Computed values

L21 Ru2TaAl by r2SCAN -> Ru 4d partial density of states at the Fermi level per eV per Ru atom 0.007, Ta 5d partial density of states at the Fermi level per eV per Ta atom 0.025, Al 3p partial density of states at the Fermi level per eV per Al atom 0.001
Pd2Zn3Al2 [C2/m, no. 12] by r2SCAN -> Pd 4d partial density of states at the Fermi level per eV per Pd atom 0.11, Zn 3d partial density of states at the Fermi level per eV per Zn atom 0.004, Al 3p partial density of states at the Fermi level per eV per Al atom 0.21
Ca3Ga11 [Immm] by r2SCAN -> Ca 3d partial density of states at the Fermi level per eV per Ca atom 0.30, Ga 4s partial density of states at the Fermi level per eV per Ga atom 0.082, Ga 4p partial density of states at the Fermi level per eV per Ga atom 0.25
Mg2Pd3Au4 [C2/m, no. 12] by r2SCAN -> Pd 4d partial density of states at the Fermi level per eV per Pd atom 0.26, Au 5d partial density of states at the Fermi level per eV per Au atom 0.076
Mn4Ni15In [P4/mmm, no. 123] by r2SCAN -> Mn 3d partial density of states at the Fermi level per eV per Mn atom 0.20, Ni 3d partial density of states at the Fermi level per eV per Ni atom 0.47, In 5s partial density of states at the Fermi level per eV per In atom 0.085, In 5p partial density of states at the Fermi level per eV per In atom 0.20
MnZn3 [P6_3/mmc, no. 194] by r2SCAN -> Mn 3d partial density of states at the Fermi level per eV per Mn atom 0.73, Zn 3d partial density of states at the Fermi level per eV per Zn atom 0.010
WRu2Ir [Ama2] by r2SCAN -> W 5d partial density of states at the Fermi level per eV per W atom 0.31, Ru 4d partial density of states at the Fermi level per eV per Ru atom 0.76, Ir 5d partial density of states at the Fermi level per eV per Ir atom 0.39
Pd5AgZn6 [Cmmm, no. 65] by r2SCAN -> Pd 4d partial density of states at the Fermi level per eV per Pd atom 0.12, Ag 4d partial density of states at the Fermi level per eV per Ag atom 0.043, Zn 3d partial density of states at the Fermi level per eV per Zn atom 0.006
Zr8Co2C [C2/m] by r2SCAN -> Zr 4d partial density of states at the Fermi level per eV per Zr atom 0.93, Co 3d partial density of states at the Fermi level per eV per Co atom 0.60, C 2p partial density of states at the Fermi level per eV per C atom 0.11
MgNi2P [Cmcm, no. 63] by r2SCAN -> Ni 3d partial density of states at the Fermi level per eV per Ni atom 0.56, P 3p partial density of states at the Fermi level per eV per P atom 0.45
Hf3NbAl8 [R3m] by r2SCAN -> Hf 5d partial density of states at the Fermi level per eV per Hf atom 0.83, Nb 4d partial density of states at the Fermi level per eV per Nb atom 1.17, Al 3p partial density of states at the Fermi level per eV per Al atom 0.11
Chevrel-phase DyMo6Se8 by r2SCAN -> Dy 5d partial density of states at the Fermi level per eV per Dy atom 0.21, Mo 4d partial density of states at the Fermi level per eV per Mo atom 0.83, Se 4p partial density of states at the Fermi level per eV per Se atom 0.27
Pd7CuAs2 [I4/mmm, no. 139] by r2SCAN -> Pd 4d partial density of states at the Fermi level per eV per Pd atom 0.27, Cu 3d partial density of states at the Fermi level per eV per Cu atom 0.27, As 4s partial density of states at the Fermi level per eV per As atom 0.059, As 4p partial density of states at the Fermi level per eV per As atom 0.45
Cs2CrBr6 [Fm-3m, no. 225] by r2SCAN+U+rVV10 -> Cr 3d partial density of states at the Fermi level per eV per Cr atom 0.16, Br 4p partial density of states at the Fermi level per eV per Br atom 1.53
ScRh6Ge4 [P-6m2] by r2SCAN -> Sc 3d partial density of states at the Fermi level per eV per Sc atom 0.45, Rh 4d partial density of states at the Fermi level per eV per Rh atom 0.42, Ge 4s partial density of states at the Fermi level per eV per Ge atom 0.049, Ge 4p partial density of states at the Fermi level per eV per Ge atom 0.14
Dy3S4 [I-43d] by r2SCAN -> Dy 5d partial density of states at the Fermi level per eV per Dy atom 1.11, S 3p partial density of states at the Fermi level per eV per S atom 0.10
MnRu5Ga6 [Immm] by r2SCAN -> Mn 3d partial density of states at the Fermi level per eV per Mn atom 0.28, Ru 4d partial density of states at the Fermi level per eV per Ru atom 0.41, Ga 4s partial density of states at the Fermi level per eV per Ga atom 0.009, Ga 4p partial density of states at the Fermi level per eV per Ga atom 0.10
CaNi2Al4 [Pnma, no. 62] by r2SCAN -> Ca 3d partial density of states at the Fermi level per eV per Ca atom 0.38, Ni 3d partial density of states at the Fermi level per eV per Ni atom 0.33, Al 3p partial density of states at the Fermi level per eV per Al atom 0.30
LaAg4Al [Cmmm, no. 65] by r2SCAN -> La 5d partial density of states at the Fermi level per eV per La atom 1.06, La 4f partial density of states at the Fermi level per eV per La atom 0.097, Ag 4d partial density of states at the Fermi level per eV per Ag atom 0.054, Al 3p partial density of states at the Fermi level per eV per Al atom 0.57
Hf2ZrNi2AuZn3 [Amm2, no. 38] by r2SCAN -> Hf 5d partial density of states at the Fermi level per eV per Hf atom 0.81, Zr 4d partial density of states at the Fermi level per eV per Zr atom 0.89, Ni 3d partial density of states at the Fermi level per eV per Ni atom 0.34, Au 5d partial density of states at the Fermi level per eV per Au atom 0.069, Zn 3d partial density of states at the Fermi level per eV per Zn atom 0.010
Ca5Ag2Sn5 [C2/m] by r2SCAN -> Ca 3d partial density of states at the Fermi level per eV per Ca atom 0.30, Ag 4d partial density of states at the Fermi level per eV per Ag atom 0.074, Sn 5s partial density of states at the Fermi level per eV per Sn atom 0.033, Sn 5p partial density of states at the Fermi level per eV per Sn atom 0.55
Sc3Mg2Al [P4/mmm, no. 123] by r2SCAN -> Sc 3d partial density of states at the Fermi level per eV per Sc atom 0.87, Al 3p partial density of states at the Fermi level per eV per Al atom 0.21
Ca11Sb10 [I4/mmm, no. 139] by r2SCAN+rVV10 -> Ca 3d partial density of states at the Fermi level per eV per Ca atom 0.11, Sb 5s partial density of states at the Fermi level per eV per Sb atom 0.026, Sb 5p partial density of states at the Fermi level per eV per Sb atom 0.33
VFeNiSi [F-43m, no. 216] by r2SCAN -> V 3d partial density of states at the Fermi level per eV per V atom 1.21, Fe 3d partial density of states at the Fermi level per eV per Fe atom 0.36, Ni 3d partial density of states at the Fermi level per eV per Ni atom 0.63, Si 3p partial density of states at the Fermi level per eV per Si atom 0.14